Calculated properties

crystal; symmetry; functional; remark; result
Sn2(BF4)F3; P31m; rev-vdW-DF2; -; "volume of the conventional unit cell 155.8 Å³; number of atoms in the cell 10"
LaRhSn3; I4mm; GGA-PBEsol; -; "unit cell volume 244.5 Å³; number of atoms in the cell 10"
O6PbRu2Sn; P4/mmm; LDA; doubtful: the cell isn't fully relaxed; "unit-cell volume 118.6 Å³; number of formula units Z 1; volume per atom 11.86 Å³"
B6P; R-3m; PET-OMAD-S (machine-learned potential); -; "unit cell volume (hexagonal axes) 364.2 Å³; number of atoms in the cell 42"
Al2Br2SSe; P-1; optB88-vdW; -; "cell volume 330.0 Å³; number of formula units Z 2; volume per atom 27.50 Å³"
Ir4Nb3Zn; P4/mmm; r²SCAN+D3(BJ)-ATM; -; unit-cell volume (8 atoms) 121.8 Å³
MgO4Sr3; Pmmm; r²SCAN+U; -; "conventional cell volume (Z = 1) 125.1 Å³; volume per atom 15.64 Å³"
La2O7Ti2; P2_1; r²SCAN0; -; unit cell volume (44 atoms) 551.3 Å³
CoFeNi4Pt2; Pmmm; SevenNet-l3i5 (machine-learned potential); -; "unit cell volume (8 atoms) 96.88 Å³; volume per atom 12.11 Å³"
PbS3SeSn3; Cm; r²SCAN+rVV10; -; "unit cell volume 809.6 Å³; number of atoms in the cell 32"
BFe4Lu; P6/mmm; r²SCAN; -; "unit cell volume 152.8 Å³; number of atoms in the cell 12"
Ba2Br6InK; R3; r²SCAN+SOC; -; "cell volume V (hexagonal axes) 1280 Å³; number of formula units Z 3"